Simulation summary

We ran PET-MAD-S 1.6 (machine-learned potential) on Sr₂Pt₄AgAs₃ (No. 115) and found that its unit-cell volume is 201.9 Å³ and its number of formula units Z is 1.
When KLaGeO4 (P4/nmm) is calculated with MACE-MPA-0 (machine-learned potential), the unit-cell volume is 199.2 Å³, the number of atoms in the cell is 14 and the volume per atom is 14.23 Å³.
We ran DFT (r2SCAN) on YMg3(AsO4)(SO4)3 (P-4m2) and found that its unit-cell volume is 264.0 Å³ and its number of formula units Z is 1.
When Y₂LuAlS₆ (No. 146) is calculated with optB88-vdW, the unit-cell volume (hexagonal axes) is 674.4 Å³ and the number of formula units Z is 3.